Computed values

Formula, Symmetry, System, Method, Remark, Result
orthorhombic dinickel germanide (101)/rhombohedral CuRhO2(10-14), -, -, r2SCAN+rVV10, -, shortest distance across 1.85 Å
grossite CaAl4O7, -, "vacancy on the Al sublattice (V_Al), 8f site at (0.12, 0.44, 0.74), most favorable growth conditions for the defect", r2SCAN with HSE06 band edges, -, formation energy with Fermi level at valence band top (charge -3) 12.55 eV
AgAlSiTeSe3, P1, -, PET-OMAD-S (machine-learned potential), -, shear modulus (Hill average) 19.53 GPa; Young's modulus (Hill average) 49.57 GPa; highest zone-centre vibration of the computed cell 401.8 cm⁻¹; energy of mixing from AgAlSiTe4 and AgAlSiSe4 in the I-4 structure 8.005 meV/atom; Poisson's ratio (Hill average) 0.269; longitudinal speed of sound in a polycrystal 3.532 km/s
RhPt3, Cmmm, -, r2SCAN, -, "electrons per atom (filled shells, Rh 4d) 8.2; band centre from the Fermi level (filled shells, Rh 4d) -2.60 eV; electrons per atom (filled shells, Pt 5d) 8.9; band centre from the Fermi level (filled shells, Pt 5d) -3.61 eV"
Na3LiP2O7, C2221, -, r2SCAN, -, largest n3r over the permittivity along the field 0.08 pm/V
KSrCuF6, P312, -, HSE06, -, calculated least direct gap 4.29 eV
MgRh3B, Pm-3m, -, BLYP, -, density of states within about 0.2 eV of the Fermi level 0.807 states/eV per atom
RbBa2P5O15, Pc, -, LAK, -, formation energy -2.7 eV/atom
ScCo2Ni4, I4/mmm, -, r2SCAN, -, states at the Fermi level 1.11 per eV per atom
MgZnSeS, P3m1, Al dopant on a Mg site (Al_Mg), DD-RSH-CAM, -, transition level above valence band (+1/0) 3.61 eV; transition level below conduction band (+1/0) 0.04 eV
Cu2PbGe3As6, P1, -, HSE06, -, volume 23 Å³/atom
AgIn3Sb2Te2, P-4m2, "+3% biaxial strain in the (001) plane, other dimensions held", optB88-vdW, -, "energy relative to the unstrained cell 15.01 meV/atom; mean in-plane stress, positive in tension 2.047 GPa"
BiCr3(BO3)4, R32, -, r2SCAN+U shifted to the HSE06 gap, -, refractive index at 589 nm (across c) 2.07; refractive index at 589 nm (along c) 1.98
K2PtCl6-type Rb2MoBr6, -, -, r2SCAN+U+rVV10, -, energy above hull 3 meV/atom; density 4.34 g/cm³
Ca5V3O12F, P-1, -, r2SCAN, -, nearest neighbours (V–O) 1.69 Å; nearest neighbours (Ca–F) 2.32 Å; nearest neighbours (Ca–O) 2.32 Å
V5B2P, I4/mcm, -, r2SCAN, -, "electrons per atom (filled shells, V 3d) 4.0; band centre from the Fermi level (filled shells, V 3d) -2.25 eV; electrons per atom (filled shells, B 2p) 2.7; band centre from the Fermi level (filled shells, B 2p) -3.84 eV; electrons per atom (filled shells, P 3p) 3.7; band centre from the Fermi level (filled shells, P 3p) -5.17 eV"
CdZn2SSe2, I-4m2, "(100) surface, 10.0 Å film", HSE06, -, mean distance to the nearest neighbour 2.417 Å; distance between the film's outermost nuclei 8.617 Å; shortest distance between two atoms 2.299 Å
MgRuO4, P2/c, temp. 300 K, r2SCAN, -, lattice thermal conductivity within one 100 nm grain (a) 4.6 W/(m K); lattice thermal conductivity within one 100 nm grain (b) 3.9 W/(m K); lattice thermal conductivity within one 100 nm grain (c) 9.9 W/(m K)
AlCr4Se8, F-43m, -, r2SCAN, -, "electrons per atom (filled shells, Al 3p) 1.6; electrons per atom (filled shells, Cr 3d) 4.7; band centre from the Fermi level (filled shells, Cr 3d) -2.09 eV; electrons per atom (filled shells, Se 4p) 4.5; band centre from the Fermi level (filled shells, Se 4p) -2.82 eV"
Sr7CaPd2O12, R32, conduction electrons, HSE06+SOC, -, Seebeck coefficient at 900 K (doping 1e+18 per cm³) -839 μV/K; Seebeck coefficient at 900 K (doping 1e+19 per cm³) -641 μV/K; Seebeck coefficient at 900 K (doping 1e+20 per cm³) -442 μV/K; Seebeck coefficient at 900 K (doping 1e+21 per cm³) -243 μV/K
ScTi2Cu4, I4/mmm, "(101) surface, ending in half a plane of Sc over Cu", r2SCAN, -, work function 3.6 eV
Pb2CdBeSe4, P3m1, -, WC, -, electron effective mass 0.72 m_e
BiMgRuO6, P-31c, -, r2SCAN, -, "rms displacement at 298 K (Bi, c) 0.092 Å; rms displacement at 298 K (Bi, perpendicular to c) 0.063 Å; rms displacement at 298 K (Mg, c) 0.084 Å; rms displacement at 298 K (Mg, perpendicular to c) 0.085 Å; rms displacement at 298 K (Ru, c) 0.071 Å; rms displacement at 298 K (Ru, perpendicular to c) 0.059 Å"
Cs3LaBi2S6, C2/m, -, r2SCAN+rVV10, -, electron effective mass 0.81 m_e
MnFe2F8, I-42m, -, r2SCAN+U, -, elastic constant (C11) 176 GPa; elastic constant (C12) 111 GPa; elastic constant (C13) 83.0 GPa; elastic constant (C33) 114 GPa; elastic constant (C44) 37.4 GPa; elastic constant (C66) 41.1 GPa
Ca4TiN4, P-1, N self-interstitial (N_i), HSE06, -, transition level above valence band (+1/0) 0.79 eV; transition level below conduction band (+1/0) 1.69 eV; transition level above valence band (0/-1) 1.76 eV; transition level below conduction band (0/-1) 0.73 eV
La2ScIr4Si3, P-4m2, -, r2SCAN, -, permittivity at 633 nm (ε1) 8.9; permittivity at 633 nm (ε2) 12
Ba(IO3)2, C2/c, -, r2SCAN, -, "rms displacement at 298 K (O, a) 0.135 Å; rms displacement at 298 K (O, b) 0.151 Å; rms displacement at 298 K (O, c) 0.134 Å"
ordered GaSb0.25As0.75, P6_3mc, -, GFN1-xTB (tight binding), -, elastic constant C44 21.90 GPa; Poisson's ratio (Hill average) 0.293; Vickers hardness (empirical estimate) 4.111 GPa; longitudinal speed of sound in a polycrystal 4.253 km/s; transverse speed of sound in a polycrystal 2.302 km/s; elastic Debye temperature 260.6 K
ordered Ga0.8Al0.2Sb, I-4, -, HSE06, doubtful: it includes the strain energy of another functional's geometry, formation energy -0.3 eV/atom
GeSi6C, R3m, -, r2SCAN, -, volume 18 Å³/atom
wurtzite CuH, -, conduction electrons, r2SCAN+SOC, "The undoped crystal's own electrons and holes change the coefficient by 10 μV/K or more up to 10¹⁸ per cm³ at 600 K and up to 10¹⁹ at 900 K, and the second set's often at heavier doping and lower temperature too. Those values hang on the gap, and on giving electrons and holes the same relaxation time. r2SCAN usually makes a gap too narrow. HSE06 gives these bands a gap of 1.46 eV", Seebeck coefficient at 600 K (doping 1e+18 per cm³) -572 μV/K; Seebeck coefficient at 600 K (doping 1e+19 per cm³) -387 μV/K; Seebeck coefficient at 600 K (doping 1e+20 per cm³) -196 μV/K; Seebeck coefficient at 600 K (doping 1e+21 per cm³) -55 μV/K